Computed values

InSbTe2 (P4/mmm, no. 123) by r²SCAN+rVV10 -> N(E_F) with SOC 0.31 per eV per atom
Hf3AlN (Cmcm, no. 63) by r2SCAN -> N(E_F) with SOC 0.47 per eV per atom, atomization energy per atom with SOC 6.34 eV atom⁻¹
Sm8CrTe13Cl (Cmc21, no. 36) by r²SCAN+rVV10 (remark: 4f levels left out) -> N(E_F) with SOC 0.06 per eV per atom
CaBi4 (C2/c) by r²SCAN+rVV10 -> N(E_F) with SOC 0.46 per eV per atom
La2RhAgBi4 (P-4m2, no. 115) by r²SCAN+rVV10 -> N(E_F) with SOC 0.69 per eV per atom
Bi2GaO5 (C2/c, no. 15) by r2SCAN -> N(E_F) with SOC 0.08 per eV per atom
MgRuPtGa (Pmmm, no. 47) by r2SCAN -> N(E_F) with SOC 0.34 per eV per atom
Gd3Pt2Tl3 (P-62m, no. 189) by r2SCAN -> N(E_F) with SOC 0.51 per eV per atom
BiNi4O8 (R-3, no. 148) by r²SCAN+U -> N(E_F) with SOC 0.05 per eV per atom
Sc3AuAl3Ge2 (P-62m, no. 189) by r2SCAN -> N(E_F) with SOC 0.59 per eV per atom
Sc2MgAu2Zn2Al (P-4m2, no. 115) by r2SCAN -> N(E_F) with SOC 0.26 per eV per atom
Hf4AlGe7 (I-4m2, no. 119) by r2SCAN -> N(E_F) with SOC 0.20 per eV per atom
Ta6Nb (R-3, no. 148) by r2SCAN -> N(E_F) with SOC 1.26 per eV per atom, atomization energy per atom with SOC 7.35 eV atom⁻¹
La2PtSn (Amm2, no. 38) by r2SCAN -> N(E_F) with SOC 0.40 per eV per atom
LaYAu (Amm2, no. 38) by r2SCAN -> N(E_F) with SOC 0.78 per eV per atom
Hf3Ti3CoTe2 (P-62m, no. 189) by r2SCAN -> N(E_F) with SOC 0.60 per eV per atom